When GaZn$_2$CuTe$_4$ (space group I$\bar{4}$2m) is calculated with AMSET without the carriers' screening of phonons (r2SCAN's bands fitted to HSE06's, with spin-orbit coupling), the hole mobility at 900 K (AMSET) is 40 cm²/(V s), the maximum p-type power factor at 900 K from AMSET is 26.1 μW/(cm K²), the AMSET-predicted Seebeck coefficient α at n$_h$ = 10¹⁹ cm⁻³ and T = 900 K is 410 μV K⁻¹, the maximum p-type thermoelectric figure of merit at 900 K (assumed κ$_L$) is 1.19, the AMSET-calculated p-type mobility at 900 K along the axis with the second-highest mobility is 39 cm²/(V s) and the hole POP scattering rate at 900 K (undoped crystal) is 77.8 per ps.